Calculated properties

a-Si37.4Al3.7O15.9N43 / r2SCAN+rVV10 (remark: a learned potential made the glass) / mean Born charge (Al): 2.80 e / mean Born charge (N): -2.34 e / mean Born charge (O): -2.00 e / mean Born charge (Si): 3.26 e
a-Al28.6Hf3.8Zr3.8Si1.9O61.9 / r2SCAN+rVV10 (remark: a learned potential made the glass) / mean Born charge (Al): 2.84 e / mean Born charge (Hf): 4.57 e / mean Born charge (O): -1.97 e / mean Born charge (Si): 3.25 e / mean Born charge (Zr): 4.63 e
amorphous Hf48Y26Al20Zr6 oxide / r2SCAN+rVV10 (remark: a learned potential made the glass) / mean Born charge (Al): 2.93 e / mean Born charge (Hf): 4.80 e / mean Born charge (O): -2.36 e / mean Born charge (Y): 3.84 e / mean Born charge (Zr): 4.96 e
amorphous Ti85W8Zr7 oxide / r2SCAN+rVV10 (remark: a learned potential made the glass) / mean Born charge (O): -2.62 e / mean Born charge (Ti): 5.32 e / mean Born charge (W): 6.56 e / mean Born charge (Zr): 5.76 e
amorphous La51Zr42Ge7 oxide / r2SCAN+rVV10 (remark: a learned potential made the glass) / mean Born charge (Ge): 3.43 e / mean Born charge (La): 4.16 e / mean Born charge (O): -2.53 e / mean Born charge (Zr): 4.86 e
a-Si28.4Mg10.9B2.5O32N26.2 / r2SCAN+rVV10 (remark: a learned potential made the glass) / mean Born charge (B): 1.95 e / mean Born charge (Mg): 2.07 e / mean Born charge (N): -2.17 e / mean Born charge (O): -1.84 e / mean Born charge (Si): 3.13 e
a-Zn35.1Mg7.1Zr5.2O52.6 / r2SCAN+rVV10 (remark: a learned potential made the glass) / mean Born charge (Mg): 2.03 e / mean Born charge (O): -2.14 e / mean Born charge (Zn): 2.07 e / mean Born charge (Zr): 4.87 e
a-Ta21.2Ti8.6O70.2 / r2SCAN+rVV10 (remark: a learned potential made the glass) / mean Born charge (O): -2.54 e / mean Born charge (Ta): 6.33 e / mean Born charge (Ti): 5.16 e